In4TeSeS2 in Pm was studied in DFT-PBEsol, where its conventional cell volume equals 207.2 Å³, its number of formula units Z equals 1 and its volume per atom equals 25.89 Å³. Within DFT-PBEsol, delafossite YCuO2 in R-3m is found to have a conventional cell volume (hexagonal axes) of 180.8 Å³ and a number of formula units Z of 3. Ca2LaHg3 in Cmmm was studied in DFT-r2SCAN, where its conventional cell volume (Z = 2) equals 331.9 Å³ and its volume per atom equals 27.66 Å³. Within DFT (LDA), GaPO4 in I-4 is found to have a conventional cell volume of 172.6 Å³, a number of formula units Z of 2 and a volume per atom of 14.38 Å³. Within DFT-r2SCAN, nickel indium gallium sulfide (Ni3InGaS2) in R-3m is found to have a conventional cell volume (hexagonal axes) of 321.3 Å³ and a number of formula units Z of 3. ordered K2ZnSn0.5Ge0.5 in Amm2 was studied in DFT-r2SCAN, where its conventional cell volume equals 532.6 Å³ and its number of atoms in the cell equals 16. the Na-Ga-Sn compound NaGa2Sn2 in I4/mmm was studied in r2SCAN+rVV10, where its conventional cell volume equals 258.8 Å³ and its number of formula units Z equals 2. Within DFT-r2SCAN, actinium mercury oxide (AcHg2O) in P21/m is found to have a conventional cell volume of 198.8 Å³ and a number of atoms in the cell of 8.